Calculated properties

Calculations on Sn3GeO5 in #4 with DFT (r2SCAN) yield a nearest neighbours (Ge–O) of 1.76 Å and a nearest neighbours (Sn–O) of 2.08 Å.
With hybrid DFT (HSE06), we obtain for Al2V in #139 (remark: not the ground state) an elastic constant C13 of 85.11 GPa, an elastic constant C33 of 165.5 GPa, an elastic constant C44 of 102.7 GPa, a largest spin moment on one atom of 1.011 μB and a Poisson's ratio (Hill average) of 0.301.
With hybrid DFT (HSE06), we obtain for AgCd2InS4 in I-42m (at 3 GPa) a volume of 24.0 Å³/atom.
Calculations on CdTlNaCl6 in #163 with r2SCAN+rVV10 yield a field gradient Vzz (Na) of -0.036 ×10²¹ V/m², a field gradient's asymmetry (Na) of 0.00, a quadrupole coupling size (Na) of 0.092 MHz, a highest NQR line (Na) of 0.046 MHz, a field gradient Vzz (Tl) of 1.48 ×10²¹ V/m² and a field gradient's asymmetry (Tl) of 0.00.
With r2SCAN+rVV10, we obtain for AgRbSe4 in #19 (300 K) a frequency below which heat is carried (50%) of 21 cm-1 and a frequency below which heat is carried (90%) of 50 cm-1.
Calculations on Cs3RbTe2 in P-4m2 (+0.75% biaxial strain in the (001) plane) with vdW-DF3-opt1 yield a volume of 55.0 Å³/atom.
With DFT (PBEsol), we obtain for indium disilicate in #227 (under +3.6% shear between [001] and [110]) a mean electron effective mass of 0.27 m_e.
Calculations on a native La interstitial in CaFe2O4-type La2BaO4 with r2SCAN with HSE06 band edges (remark: further charges may be stable) yield a unpaired electrons (charge +3) of 0.00 and a unpaired electrons (charge +2) of 1.
With DFT (r2SCAN), we obtain for Ca7Sr3Ba2 in #10 a resistivity times mean free path along worst axis of 87.7 ×10⁻¹⁶ Ω m² and a spin polarisation of current of 3 %.
With rev-vdW-DF2, we obtain for ScGe3BiTe6 in #160 (at a pressure of 6 GPa) a volume of 26.2 Å³/atom.
With hybrid DFT (HSE06), we obtain for Sc2OSeF2 in R-3m (remark: without LO-TO splitting) a highest zone-center phonon frequency of 635 cm-1.
With DFT (r2SCAN), we obtain for Dion–Jacobson rubidium lanthanum tantalate (remark: has imaginary modes) a most imaginary phonon frequency of -113 cm-1 and a highest phonon frequency of 937 cm-1.
Calculations on FeYSr2O5 in #36 with hybrid DFT (HSE06) yield a sizes of the largest moments within atomic spheres (Fe) of 3.77 μB and a sizes of the largest moments within atomic spheres (O) of 0.21 μB.
With r2SCANh, we obtain for lead titanate in #148 a static dielectric constant of 19.3. Experimentally, PbTiO3 (perovskite, P4mm) has a static permittivity of 200 (approximate value).
Calculations on a neutral vacant Ga site in Ga3K3As4O12 in #220 with DFT (r2SCAN) yield a change of the net moment by a vacancy of 3 μB.
With MACE-MPA-0 (machine-learned potential), we obtain for Ni6Fe5Si in #12 (remark: without LO-TO splitting) a highest zone-center phonon frequency of 286 cm-1.
With HISS+SOC, we obtain for Ca2HgPb in Fm-3m a volume of 28.7 Å³/atom.
Calculations on chromia in #167 with DFT (r2SCAN) yield a cohesive energy of 5.53 eV per atom. When it is measured, the cohesive energy is 2680.4 kJ/mol, or 5.5561 eV per atom (298 K).
Calculations on Ga4Zn3CuCa2 in #115 with DFT (r2SCAN) yield a mean Bader charge (Ca) of 1.40 e, a mean Bader charge (Cu) of -0.39 e, a mean Bader charge (Zn) of -0.34 e and a mean Bader charge (Ga) of -0.35 e.
With DFT (r2SCAN), we obtain for Al4CuAs3TeSe in #44 a formation energy of -0.60 eV/atom.
With BLYP, we obtain for HfV3Ga2C2 in P3m1 (remark: doubtful: it includes the strain energy of another functional's geometry) a formation energy of -0.51 eV/atom.
With r2SCAN+rVV10, we obtain for the ZnCl2(100) (Pna21)/Zr3GeO8(101) (I-42m) interface a work of separation of 1.19 J/m², a shortest distance across of 1.97 Å and an interface dipole of 2.51 eV.
With PET-OMAD-S (machine-learned potential), we obtain for GaInCu2Se2Te2 in #5 (ε_biax = +1.5% in the (001) plane) a lowest optical phonon at the zone centre (negative if imaginary) of 53.29 cm⁻¹.
With DFT-LDA, we obtain for MgCd2Hg2Se5 in R3m a formation energy of -0.52 eV/atom.